Computed values

Formula & Space group & Method & Result \\
\hline
Cd2ScPd2 & C2/m & BEEF-vdW & cell volume (Z = 2) 188.8 Å³ \\
manganese indium oxide (Mn$_{4}$InO$_{8}$) & P6$_{3}$mc, no. 186 & PBE+U & volume of the conventional unit cell 305.2 Å³; number of atoms in the cell 26 \\
hafnium tin bismuth antimonide (Hf$_{4}$Sn$_{2}$Bi$_{3}$Sb$_{3}$) & Fmm2, no. 42 & DFT-HSE06 & volume of the unit cell (Z = 4) 1188 Å³ \\
TlCu3S2 & C2/m & DFT-r2SCAN & unit cell volume 431.7 Å³; number of atoms in the cell 24 \\
titanium niobium gallium nitride (Ti$_{3}$NbGa$_{2}$N$_{2}$) & P3m1, no. 156 & MACE-MPA-0 (machine-learned potential) & cell volume 106.7 Å³; number of atoms in the cell 8 \\
CdSnO3 & R32 & DFT-PBEsol & volume of the conventional unit cell (hexagonal axes, 30 atoms) 388.9 Å³; volume per atom 12.96 Å³ \\
PbTaCSn & P3m1 & DFT-PBE & unit-cell volume (4 atoms) 88.34 Å³ \\
SnHgCu2Te4 & No. 121 & DFT-r2SCAN & unit cell volume 484.3 Å³; number of atoms in the cell 16 \\